| formula | symmetry | method | remark | result |
|---|---|---|---|---|
| ordered Si$_{0.25}$Ge$_{0.75}$O$_2$ | P$\bar{4}$m2 | PBEsol | - | unit cell volume (12 atoms) 238.1 Å³ |
| Nb$_2$CsS$_4$ | Pnnm | r2SCAN+rVV10 | - | cell volume V 344.4 Å³; number of formula units Z 2 |
| A15 V3Ge | Pm-3n | r2SCAN | - | unit-cell volume (Z = 2) 106.2 Å³; volume per atom 13.27 Å³ |
| trimanganese silicide | Pmmn | PBEsol | doubtful | cell volume (Z = 2) 87.11 Å³; volume per atom 10.89 Å³ |
| LuAlNb2O8 | Cm | SevenNet-l3i5 (machine-learned potential) | - | unit cell volume 330.1 Å³; number of formula units Z 2 |
| Fe2Pt3Ni4 | C2/m | EAM (force field) | - | conventional cell volume 214.4 Å³; number of formula units Z 2 |
| ZnNiFe$_6$C | I$\bar{4}$m2 | r2SCAN | - | unit cell volume (18 atoms) 202.9 Å³ |
| InAlSc$_4$N$_6$ | C2/m | PBE | - | unit cell volume 270.3 Å³; number of atoms in the cell 24 |
| WVSi$_2$ | Pmmm | PBE | - | unit-cell volume 54.99 Å³; number of atoms in the cell 4 |
| lutetium monotelluride | F$\bar{4}$3m | PBEsol | - | volume of the conventional unit cell 290.5 Å³; number of formula units Z 4; volume per atom 36.31 Å³ |
| Au$_3$BaSi | I4mm | OFR2 | - | volume of the conventional unit cell (10 atoms) 220.2 Å³ |
| double perovskite CrFeLa$_2$O$_6$ | P2$_1$/c | r2SCAN+U | - | unit-cell volume 240.2 Å³; number of formula units Z 2; volume per atom 12.01 Å³ |
| AgCuAl2Se4 | I-42m | r2SCAN | - | conventional cell volume 368.5 Å³; number of atoms in the cell 16; volume per atom 23.03 Å³ |
| TaNbO5 | Pmn21 | PBEsol | - | conventional cell volume 193.7 Å³; number of atoms in the cell 14 |
| NaK$_6$CsGe$_6$Si$_2$ | Pa$\bar{3}$ | HSEsol | - | unit-cell volume 2063 Å³; number of formula units Z 4 |
| Ag2CuAl | P4/mmm | r2SCAN | - | volume of the unit cell (Z = 1) 60.52 Å³; volume per atom 15.13 Å³ |